DFT results

Crystal  Symmetry  Method  √⟨u²⟩ per Cartesian component for Ag at 0 K [angstrom]  √⟨u²⟩ per Cartesian component for Ge at 0 K [angstrom]  √⟨u²⟩ per Cartesian component for Se at 0 K [angstrom]  √⟨u²⟩ per Cartesian component for S at 0 K [angstrom]
Ag2GeSeS2  Cmc21  r²SCAN  0.060  0.044  0.048  0.057